{"formula": "Ba2ScNbO6", "sg": "Amm2", "xc": "MACE-MPA-0 (machine-learned potential)", "volume of the unit cell [Å³]": 294.2, "number of atoms in the cell": 20, "volume per atom [Å³]": 14.71}
{"formula": "Pb6SiO8", "sg": "P63mc", "xc": "MACE-MPA-0 (machine-learned potential)", "volume of the unit cell (30 atoms) [Å³]": 634.7}
{"formula": "monoclinic ZrTiS4Br4", "sg": "C2, no. 5", "xc": "r2SCAN+D3(BJ)", "volume of the unit cell [Å³]": 505.9, "number of atoms in the cell": 20}
{"formula": "hexagonal TaCoRu", "sg": "P6_3/mmc, no. 194", "xc": "r2SCAN meta-GGA", "volume of the unit cell [Å³]": 81.66, "number of atoms in the cell": 6}
{"formula": "cubic HfSb", "sg": "P2_13, no. 198", "xc": "r2SCAN meta-GGA", "volume of the unit cell (8 atoms) [Å³]": 176.6}
{"formula": "BaGa2Ge2", "sg": "I4/mmm", "xc": "GGA-PBE", "volume of the unit cell [Å³]": 235.1, "number of formula units Z": 2}
{"formula": "monoclinic Ga2Te2BrI", "sg": "Cm, no. 8", "xc": "optPBE-vdW", "volume of the unit cell [Å³]": 432.5, "number of atoms in the cell": 12, "volume per atom [Å³]": 36.04}
{"formula": "InGaMo2O8", "sg": "P-3m1", "xc": "r2SCAN meta-GGA", "volume of the unit cell [Å³]": 200.0, "number of atoms in the cell": 12}
{"formula": "monoclinic InAlSe2", "sg": "Cc, no. 9", "xc": "SevenNet-l3i5 (machine-learned potential)", "volume of the unit cell [Å³]": 447.3, "number of formula units Z": 4}
{"formula": "tetragonal Ta2Mn3Ni", "sg": "P4/mmm, no. 123", "xc": "r2SCAN meta-GGA", "volume of the unit cell (6 atoms) [Å³]": 88.38}
{"formula": "monoclinic CoCu2GeAs3", "sg": "C2/m, no. 12", "xc": "r2SCAN+rVV10", "volume of the unit cell [Å³]": 2183, "number of atoms in the cell": 140}
{"formula": "TlCa16Si7O31F", "sg": "Pm", "xc": "PBE0", "volume of the unit cell (56 atoms) [Å³]": 789.0}